## GaAs: the GaAs(110) surface with 1 O, 1 S and 2 H added, structure 4ad7de
PBEsol results
E_rel (start = 0): 0.83 eV

## HfO2: polar orthorhombic HfO2 with 1 O and 2 Ti added, and 2 Hf removed, in charge state −2, structure ee0a83
PBEsol results
E_rel (start = 0): -0.26 eV

## Si: silicon with 3 O added and 1 Si removed, structure 2c5e99
PBEsol results
E_rel (start = 0): -0.46 eV

## SiO2: α-quartz with 1 O and 1 P added, and 1 Si removed, in charge state +1, structure b118a6
PBEsol results
E_rel (start = 0): -0.27 eV

## TiN: the TiN(001) surface with 1 N and 4 O added, structure 61af53
PBEsol results
E_rel (start = 0): 0.66 eV

## Al2O3: the α-Al2O3(0001) surface with 2 F, 2 O and 2 H added, structure de1062
r2SCAN meta-GGA results
E_rel (start = 0): -5.92 eV

## Ru: the Ru(0001) surface with 1 O and 2 H added, structure 8c3b46
r2SCAN meta-GGA results
E_rel (start = 0): -1.12 eV

## Ge: the Ge(001) surface with 3 O and 2 H added, structure cf6257
r2SCAN meta-GGA results
E_rel (start = 0): -0.04 eV

## In2O3: In2O3 with 4 O added, in charge state −2, structure e9414b
PBEsol results
E_rel (start = 0): -0.16 eV

## C: diamond with 1 S, 2 Si and 1 H added, and 3 C removed, in charge state −1, structure fa7d3c
PBEsol results
E_rel (start = 0): 0.30 eV

## SiC: 4H-SiC with 3 C, 1 P and 1 H added, and 1 Si removed, in charge state +1, structure 353490
PBEsol results
E_rel (start = 0): 0.71 eV

## CdTe: CdTe with 1 As and 3 Se added, and 3 Te removed, in charge state +1, structure f78047
PBEsol results
E_rel (start = 0): 0.59 eV

## monoclinic ZrO2 supercell with 1 extra C, 1 extra N, 1 extra H and 1 missing O (model 210296)
PBEsol results
E_rel (start = 0): -1.45 eV